DFT results

With vdW-DF-C09, we obtain for tetragonal YCo<sub>2</sub>Si<sub>2</sub> (I4/mmm, no. 139) a unit cell volume (10 atoms) of 144.0 Å³.
With r2SCAN, we obtain for tetragonal Ti<sub>4</sub>Mn<sub>4</sub>H (I4/mmm, no. 139) a unit-cell volume (18 atoms) of 232.9 Å³ and a volume per atom of 12.94 Å³.